Mg3Si9B36C in R3m / r²SCAN / volume of the unit cell (hexagonal axes, 147 atoms) 1442 Å³
CaAg5Si in P4/mmm / SevenNet-l3i5 (machine-learned potential) / volume of the unit cell 141.7 Å³ / number of formula units Z 1 / volume per atom 20.25 Å³